Simulation summary

compound, space group, method, DOS effective mass m_d* of the conduction band [mₑ], 300 K effective density of conduction-band states N_C [cm⁻³], energy distance to the next-lowest conduction band with the same spin orientation [eV], m_h [mₑ], hole DOS effective mass [mₑ], N_V (300 K) [cm⁻³]
RbCeTe4, "P4/nbm, No. 125", r²SCAN+rVV10, 7.0, 4.7e+20, 0.00, 1.8, 2.8, 1.2e+20